First-principles data

MgAg2Sn (P4/mmm, #123) by r²SCAN => lattice constant a 4.298 Å, lattice constant c 4.206 Å, density 7.668 g/cm³, mean distance to the nearest neighbour 3.007 Å
Sn2Te5 (C2/m, #12) by HSE => lattice constant a 14.69 Å, lattice constant b 4.294 Å, lattice constant c 9.834 Å, density 5.664 g/cm³, mean distance to the nearest neighbour 2.852 Å, β of the conventional cell 124.2 °
Ca6Se3S2 (C2/m, #12) by HSE => lattice constant a 7.108 Å, lattice constant b 12.37 Å, lattice constant c 7.120 Å, density 3.041 g/cm³, mean distance to the nearest neighbour 2.875 Å, β of the conventional cell 109.1 °
In2GaAl3Sb6 (P1, #1) by r²SCAN => lattice constant a 6.291 Å, lattice constant b 7.697 Å, lattice constant c 8.902 Å